Crystal	Space group	Theory	Result
Zr10NbW intermetallic	P-1, no. 2	PET-OMat-S (machine-learned potential)	unit cell volume 265.3 Å³; number of formula units Z 1; volume per atom 22.11 Å³
hafnium bismuth antimonide (HfBiSb)	P4/nmm, no. 129	r2SCAN+rVV10	unit cell volume (Z = 2) 149.8 Å³
NbTeSeI2	C2/m, no. 12	MACE-MPA-0+D3(BJ) (machine-learned potential)	unit cell volume (Z = 4) 604.6 Å³; volume per atom 30.23 Å³
MgCu2Ga intermetallic	C2/m, no. 12	optPBE-vdW	unit cell volume 117.6 Å³; number of formula units Z 2; volume per atom 14.70 Å³